We ran GGA-PBEsol on Ti2ZrC3 (No. 164) and found that its D(E) averaged from about 0.4 eV below to about 0.4 eV above EF is 0.164 states/eV per atom.

We ran r²SCAN on auricupride (Cu3Au) and found that its D(E) averaged from about 0.4 eV below to about 0.4 eV above EF is 0.261 states/eV per atom.

We ran GGA-PBEsol on TiZr2B6 (No. 166) and found that its D(E) averaged from about 0.4 eV below to about 0.4 eV above EF is 0.114 states/eV per atom, its G_VRH is 243.9 GPa, its polycrystalline Young's modulus (Hill) is 553.7 GPa, its ω_max(Γ) of the simulation cell is 830.9 cm^-1, its enthalpy of mixing ΔH_mix from the P6/mmm end members TiB2 and ZrB2 is 39.21 meV/atom and its Poisson's ratio (Hill) is 0.135.

We ran GGA-PBEsol on Ni3PtAl4 (Im-3m) and found that its D(E) averaged from about 0.4 eV below to about 0.4 eV above EF is 0.424 states/eV per atom, its G_VRH is 67.94 GPa, its polycrystalline Young's modulus (Hill) is 180.9 GPa, its ω_max(Γ) of the simulation cell is 375.9 cm^-1, its enthalpy of mixing ΔH_mix from the Pm-3m end members NiAl and PtAl is 16.83 meV/atom and its Poisson's ratio (Hill) is 0.332.